Compound & Symmetry & Theory & Result \\
\hline
Rh₄Ni₃Ge & I4/mmm & MACE-MPA-0 (machine-learned potential) & cell volume V 208.0 Å³; number of atoms in the cell 16 \\
Fe₁₃Sn₃ & Pm3̄m & r2SCAN meta-GGA & cell volume V (Z = 1) 213.2 Å³ \\
In3GaO6 & R3 & HSE06 hybrid DFT & cell volume V (hexagonal axes) 355.2 Å³; number of formula units Z 3 \\
BaRh₂Bi₂ & P2₁/m & r²SCAN+rVV10 & cell volume V 247.0 Å³; number of atoms in the cell 10; volume per atom 24.70 Å³ \\
Na3Ag2AuCl6 & C2/m & HSE06 hybrid DFT & cell volume V (24 atoms) 697.1 Å³ \\
MgCdS₂ & R3m & r2SCAN meta-GGA & cell volume V (hexagonal axes) 287.8 Å³; number of formula units Z 3 \\
Hf₂CoCu & P4/mmm & DFT (PBEsol) & cell volume V 62.58 Å³; number of formula units Z 1 \\
Ag₃SbO₄ & P4̄3n & r2SCAN meta-GGA & cell volume V 246.6 Å³; number of formula units Z 2; volume per atom 15.41 Å³ \\
SrGaAsO & P6₃mc & HSE06 hybrid DFT & cell volume V (Z = 2) 166.6 Å³; volume per atom 20.83 Å³ \\
Zr₄HfCrN₆ & C2/m & MACE-MPA-0 (machine-learned potential) & cell volume V (24 atoms) 310.0 Å³ \\
tetradymite (Bi2Te2S) & R-3m & r²SCAN+D3(BJ) & cell volume V (hexagonal axes, Z = 3) 476.9 Å³ \\
Ca₂Ti₃O₈ & C2/m & r2SCAN meta-GGA & cell volume V 319.5 Å³; number of atoms in the cell 26 \\